First-principles data

Crystal, Space group, Case, Functional, Result
hexagonal Zr9Zn4O3, #194, -, r²SCAN, calculated band gap 0.0 eV
KSb(PO4)2, R-3, electrons, HSE06 with spin–orbit coupling, highest power factor over relaxation time (300 K) 3.7 ×10¹⁰ W/(m K² s); highest power factor over relaxation time (600 K) 8.4 ×10¹⁰ W/(m K² s); highest power factor over relaxation time (900 K) 11 ×10¹⁰ W/(m K² s)